## monoclinic Nb2MnS6 in C2/m
r2SCAN+rVV10 results
vibrational entropy S_vib at T = 50 K: 16.2 J/(mol K)
vibrational entropy S_vib at T = 100 K: 56.7 J/(mol K)
vibrational entropy S_vib at T = 200 K: 149.4 J/(mol K)
vibrational entropy S_vib at T = 298 K: 223.2 J/(mol K)
vibrational entropy S_vib at T = 600 K: 369.0 J/(mol K)
vibrational entropy S_vib at T = 1000 K: 480.6 J/(mol K)

## monoclinic FeSeS in P2_1/c
r2SCAN meta-GGA results
vibrational entropy S_vib at T = 50 K: 1.8 J/(mol K)
vibrational entropy S_vib at T = 100 K: 12.3 J/(mol K)
vibrational entropy S_vib at T = 200 K: 41.1 J/(mol K)
vibrational entropy S_vib at T = 298 K: 65.1 J/(mol K)
vibrational entropy S_vib at T = 600 K: 113.7 J/(mol K)
vibrational entropy S_vib at T = 1000 K: 150.9 J/(mol K)

## orthorhombic V3PN in Cmcm
r2SCAN meta-GGA results
vibrational entropy S_vib at T = 50 K: 3.5 J/(mol K)
vibrational entropy S_vib at T = 100 K: 20.0 J/(mol K)
vibrational entropy S_vib at T = 200 K: 62.5 J/(mol K)
vibrational entropy S_vib at T = 298 K: 99.0 J/(mol K)
vibrational entropy S_vib at T = 600 K: 176.5 J/(mol K)
vibrational entropy S_vib at T = 1000 K: 237.5 J/(mol K)

## rhombohedral YLa3Rb4S8 in R-3m
r2SCAN+rVV10 results
vibrational entropy S_vib at T = 50 K: 75 J/(mol K)
vibrational entropy S_vib at T = 100 K: 218 J/(mol K)
vibrational entropy S_vib at T = 200 K: 438 J/(mol K)
vibrational entropy S_vib at T = 298 K: 586 J/(mol K)
vibrational entropy S_vib at T = 600 K: 858 J/(mol K)
vibrational entropy S_vib at T = 1000 K: 1059 J/(mol K)

## rhombohedral Cu3LaS3 in R-3
r2SCAN meta-GGA results
vibrational entropy S_vib at T = 50 K: 30.8 J/(mol K)
vibrational entropy S_vib at T = 100 K: 89.6 J/(mol K)
vibrational entropy S_vib at T = 200 K: 182.0 J/(mol K)
vibrational entropy S_vib at T = 298 K: 245.0 J/(mol K)
vibrational entropy S_vib at T = 600 K: 362.6 J/(mol K)
vibrational entropy S_vib at T = 1000 K: 450.8 J/(mol K)

## BiSiTe3 in P-31m
r2SCAN+rVV10 results
vibrational entropy S_vib at T = 50 K: 45.5 J/(mol K)
vibrational entropy S_vib at T = 100 K: 100.5 J/(mol K)
vibrational entropy S_vib at T = 200 K: 172.0 J/(mol K)
vibrational entropy S_vib at T = 298 K: 218.0 J/(mol K)
vibrational entropy S_vib at T = 600 K: 302.5 J/(mol K)
vibrational entropy S_vib at T = 1000 K: 365.5 J/(mol K)

## orthorhombic Cd2HgS3 in Cmc2_1
r2SCAN+rVV10 results
vibrational entropy S_vib at T = 50 K: 51.6 J/(mol K)
vibrational entropy S_vib at T = 100 K: 103.2 J/(mol K)
vibrational entropy S_vib at T = 200 K: 181.2 J/(mol K)
vibrational entropy S_vib at T = 298 K: 234.6 J/(mol K)
vibrational entropy S_vib at T = 600 K: 335.4 J/(mol K)
vibrational entropy S_vib at T = 1000 K: 411.0 J/(mol K)

## monoclinic Mn2Sr2BaSi4O14 in C2
r2SCAN+U results
vibrational entropy S_vib at T = 50 K: 25 J/(mol K)
vibrational entropy S_vib at T = 100 K: 99 J/(mol K)
vibrational entropy S_vib at T = 200 K: 262 J/(mol K)
vibrational entropy S_vib at T = 298 K: 405 J/(mol K)
vibrational entropy S_vib at T = 600 K: 727 J/(mol K)
vibrational entropy S_vib at T = 1000 K: 998 J/(mol K)

## monoclinic VCaP4O12 in C2/c
r2SCAN+U results
vibrational entropy S_vib at T = 50 K: 23 J/(mol K)
vibrational entropy S_vib at T = 100 K: 76 J/(mol K)
vibrational entropy S_vib at T = 200 K: 189 J/(mol K)
vibrational entropy S_vib at T = 298 K: 288 J/(mol K)
vibrational entropy S_vib at T = 600 K: 524 J/(mol K)
vibrational entropy S_vib at T = 1000 K: 729 J/(mol K)

## trigonal LiKSO4 in P31c
r2SCAN meta-GGA results
vibrational entropy S_vib at T = 50 K: 17.5 J/(mol K)
vibrational entropy S_vib at T = 100 K: 51.1 J/(mol K)
vibrational entropy S_vib at T = 200 K: 105.0 J/(mol K)
vibrational entropy S_vib at T = 298 K: 147.7 J/(mol K)
vibrational entropy S_vib at T = 600 K: 242.9 J/(mol K)
vibrational entropy S_vib at T = 1000 K: 324.1 J/(mol K)

## V2P4S13 in P-1
r2SCAN+rVV10 results
vibrational entropy S_vib at T = 50 K: 51 J/(mol K)
vibrational entropy S_vib at T = 100 K: 150 J/(mol K)
vibrational entropy S_vib at T = 200 K: 338 J/(mol K)
vibrational entropy S_vib at T = 298 K: 486 J/(mol K)
vibrational entropy S_vib at T = 600 K: 785 J/(mol K)
vibrational entropy S_vib at T = 1000 K: 1020 J/(mol K)

## Ba2PtTiO6 in Fm-3m
r2SCAN meta-GGA results
vibrational entropy S_vib at T = 50 K: 13 J/(mol K)
vibrational entropy S_vib at T = 100 K: 55 J/(mol K)
vibrational entropy S_vib at T = 200 K: 145 J/(mol K)
vibrational entropy S_vib at T = 298 K: 219 J/(mol K)
vibrational entropy S_vib at T = 600 K: 374 J/(mol K)
vibrational entropy S_vib at T = 1000 K: 497 J/(mol K)

## orthorhombic CrBi2O6 in Aea2
r2SCAN meta-GGA results
vibrational entropy S_vib at T = 50 K: 34.2 J/(mol K)
vibrational entropy S_vib at T = 100 K: 84.6 J/(mol K)
vibrational entropy S_vib at T = 200 K: 170.1 J/(mol K)
vibrational entropy S_vib at T = 298 K: 235.8 J/(mol K)
vibrational entropy S_vib at T = 600 K: 371.7 J/(mol K)
vibrational entropy S_vib at T = 1000 K: 481.5 J/(mol K)

## cubic CrBa2SbO6 in Fm-3m
r2SCAN+U results
vibrational entropy S_vib at T = 50 K: 11 J/(mol K)
vibrational entropy S_vib at T = 100 K: 51 J/(mol K)
vibrational entropy S_vib at T = 200 K: 140 J/(mol K)
vibrational entropy S_vib at T = 298 K: 214 J/(mol K)
vibrational entropy S_vib at T = 600 K: 369 J/(mol K)
vibrational entropy S_vib at T = 1000 K: 492 J/(mol K)

## trigonal NiS2O6F2 in P-3
r2SCAN+U+rVV10 results
vibrational entropy S_vib at T = 50 K: 16 J/(mol K)
vibrational entropy S_vib at T = 100 K: 57 J/(mol K)
vibrational entropy S_vib at T = 200 K: 134 J/(mol K)
vibrational entropy S_vib at T = 298 K: 197 J/(mol K)
vibrational entropy S_vib at T = 600 K: 342 J/(mol K)
vibrational entropy S_vib at T = 1000 K: 469 J/(mol K)

## tetragonal Ni8Ge in I4/mmm
r2SCAN meta-GGA results
vibrational entropy S_vib at T = 50 K: 11.7 J/(mol K)
vibrational entropy S_vib at T = 100 K: 62.1 J/(mol K)
vibrational entropy S_vib at T = 200 K: 171.0 J/(mol K)
vibrational entropy S_vib at T = 298 K: 250.2 J/(mol K)
vibrational entropy S_vib at T = 600 K: 400.5 J/(mol K)
vibrational entropy S_vib at T = 1000 K: 513.0 J/(mol K)

## alpha-Bi2B8O15
r2SCAN meta-GGA results
vibrational entropy S_vib at T = 50 K: 42 J/(mol K)
vibrational entropy S_vib at T = 100 K: 118 J/(mol K)
vibrational entropy S_vib at T = 200 K: 252 J/(mol K)
vibrational entropy S_vib at T = 298 K: 370 J/(mol K)
vibrational entropy S_vib at T = 600 K: 665 J/(mol K)
vibrational entropy S_vib at T = 1000 K: 940 J/(mol K)

## monoclinic MgBaP2O7 in P2_1/c
r2SCAN meta-GGA results
vibrational entropy S_vib at T = 50 K: 16 J/(mol K)
vibrational entropy S_vib at T = 100 K: 55 J/(mol K)
vibrational entropy S_vib at T = 200 K: 131 J/(mol K)
vibrational entropy S_vib at T = 298 K: 196 J/(mol K)
vibrational entropy S_vib at T = 600 K: 344 J/(mol K)
vibrational entropy S_vib at T = 1000 K: 472 J/(mol K)

## orthorhombic BiAgOF2 in Cmcm
r2SCAN meta-GGA results
vibrational entropy S_vib at T = 50 K: 25.0 J/(mol K)
vibrational entropy S_vib at T = 100 K: 62.0 J/(mol K)
vibrational entropy S_vib at T = 200 K: 122.0 J/(mol K)
vibrational entropy S_vib at T = 298 K: 165.0 J/(mol K)
vibrational entropy S_vib at T = 600 K: 247.5 J/(mol K)
vibrational entropy S_vib at T = 1000 K: 310.0 J/(mol K)

## triclinic Na2Co(SeO4)2·2H2O in P-1
r2SCAN+U results
vibrational entropy S_vib at T = 50 K: 28 J/(mol K)
vibrational entropy S_vib at T = 100 K: 97 J/(mol K)
vibrational entropy S_vib at T = 200 K: 232 J/(mol K)
vibrational entropy S_vib at T = 298 K: 344 J/(mol K)
vibrational entropy S_vib at T = 600 K: 589 J/(mol K)
vibrational entropy S_vib at T = 1000 K: 796 J/(mol K)

## monoclinic C10H22MgO2 in C2/c
r2SCAN+rVV10 results
vibrational entropy S_vib at T = 50 K: 38 J/(mol K)
vibrational entropy S_vib at T = 100 K: 105 J/(mol K)
vibrational entropy S_vib at T = 200 K: 228 J/(mol K)
vibrational entropy S_vib at T = 298 K: 326 J/(mol K)
vibrational entropy S_vib at T = 600 K: 595 J/(mol K)
vibrational entropy S_vib at T = 1000 K: 882 J/(mol K)

## rhombohedral Bi2GeSe4 in R-3m
r2SCAN+rVV10 results
vibrational entropy S_vib at T = 50 K: 61.6 J/(mol K)
vibrational entropy S_vib at T = 100 K: 145.6 J/(mol K)
vibrational entropy S_vib at T = 200 K: 254.1 J/(mol K)
vibrational entropy S_vib at T = 298 K: 321.3 J/(mol K)
vibrational entropy S_vib at T = 600 K: 442.4 J/(mol K)
vibrational entropy S_vib at T = 1000 K: 531.3 J/(mol K)

## trigonal FeBiSbO6 in P312
r2SCAN+U results
vibrational entropy S_vib at T = 50 K: 12.6 J/(mol K)
vibrational entropy S_vib at T = 100 K: 45.9 J/(mol K)
vibrational entropy S_vib at T = 200 K: 119.7 J/(mol K)
vibrational entropy S_vib at T = 298 K: 183.6 J/(mol K)
vibrational entropy S_vib at T = 600 K: 321.3 J/(mol K)
vibrational entropy S_vib at T = 1000 K: 431.1 J/(mol K)

## tetragonal CuSbAs2 in I-42d
r2SCAN+rVV10 results
vibrational entropy S_vib at T = 50 K: 20.8 J/(mol K)
vibrational entropy S_vib at T = 100 K: 56.0 J/(mol K)
vibrational entropy S_vib at T = 200 K: 111.2 J/(mol K)
vibrational entropy S_vib at T = 298 K: 148.0 J/(mol K)
vibrational entropy S_vib at T = 600 K: 216.0 J/(mol K)
vibrational entropy S_vib at T = 1000 K: 266.4 J/(mol K)

## tetragonal Au2CaF8 in I422
r2SCAN meta-GGA results
vibrational entropy S_vib at T = 50 K: 35 J/(mol K)
vibrational entropy S_vib at T = 100 K: 99 J/(mol K)
vibrational entropy S_vib at T = 200 K: 211 J/(mol K)
vibrational entropy S_vib at T = 298 K: 297 J/(mol K)
vibrational entropy S_vib at T = 600 K: 471 J/(mol K)
vibrational entropy S_vib at T = 1000 K: 606 J/(mol K)

## rhombohedral InZnPS in R3m
r2SCAN meta-GGA results
vibrational entropy S_vib at T = 50 K: 16.0 J/(mol K)
vibrational entropy S_vib at T = 100 K: 44.0 J/(mol K)
vibrational entropy S_vib at T = 200 K: 91.6 J/(mol K)
vibrational entropy S_vib at T = 298 K: 126.4 J/(mol K)
vibrational entropy S_vib at T = 600 K: 192.4 J/(mol K)
vibrational entropy S_vib at T = 1000 K: 242.4 J/(mol K)

## triclinic ZnBaSi3O8 in P-1
r2SCAN meta-GGA results
vibrational entropy S_vib at T = 50 K: 25 J/(mol K)
vibrational entropy S_vib at T = 100 K: 73 J/(mol K)
vibrational entropy S_vib at T = 200 K: 165 J/(mol K)
vibrational entropy S_vib at T = 298 K: 242 J/(mol K)
vibrational entropy S_vib at T = 600 K: 419 J/(mol K)
vibrational entropy S_vib at T = 1000 K: 569 J/(mol K)

## monoclinic In3RbS5 in P2/m
r2SCAN+rVV10 results
vibrational entropy S_vib at T = 50 K: 48.6 J/(mol K)
vibrational entropy S_vib at T = 100 K: 120.6 J/(mol K)
vibrational entropy S_vib at T = 200 K: 236.7 J/(mol K)
vibrational entropy S_vib at T = 298 K: 316.8 J/(mol K)
vibrational entropy S_vib at T = 600 K: 468.0 J/(mol K)
vibrational entropy S_vib at T = 1000 K: 581.4 J/(mol K)

## monoclinic NbMnO4 in C2/m
r2SCAN+U results
vibrational entropy S_vib at T = 50 K: 5.4 J/(mol K)
vibrational entropy S_vib at T = 100 K: 24.0 J/(mol K)
vibrational entropy S_vib at T = 200 K: 70.2 J/(mol K)
vibrational entropy S_vib at T = 298 K: 110.4 J/(mol K)
vibrational entropy S_vib at T = 600 K: 199.2 J/(mol K)
vibrational entropy S_vib at T = 1000 K: 271.2 J/(mol K)

## triclinic PbCs2O2 in P-1
r2SCAN+rVV10 results
vibrational entropy S_vib at T = 50 K: 46.5 J/(mol K)
vibrational entropy S_vib at T = 100 K: 96.0 J/(mol K)
vibrational entropy S_vib at T = 200 K: 162.0 J/(mol K)
vibrational entropy S_vib at T = 298 K: 206.0 J/(mol K)
vibrational entropy S_vib at T = 600 K: 289.5 J/(mol K)
vibrational entropy S_vib at T = 1000 K: 352.5 J/(mol K)

## rhombohedral InHf2P3O12 in R-3c
r2SCAN meta-GGA results
vibrational entropy S_vib at T = 50 K: 50 J/(mol K)
vibrational entropy S_vib at T = 100 K: 126 J/(mol K)
vibrational entropy S_vib at T = 200 K: 259 J/(mol K)
vibrational entropy S_vib at T = 298 K: 369 J/(mol K)
vibrational entropy S_vib at T = 600 K: 614 J/(mol K)
vibrational entropy S_vib at T = 1000 K: 823 J/(mol K)

## monoclinic GaCaF5 in C2/c
r2SCAN meta-GGA results
vibrational entropy S_vib at T = 50 K: 14.0 J/(mol K)
vibrational entropy S_vib at T = 100 K: 47.6 J/(mol K)
vibrational entropy S_vib at T = 200 K: 115.5 J/(mol K)
vibrational entropy S_vib at T = 298 K: 170.1 J/(mol K)
vibrational entropy S_vib at T = 600 K: 280.7 J/(mol K)
vibrational entropy S_vib at T = 1000 K: 367.5 J/(mol K)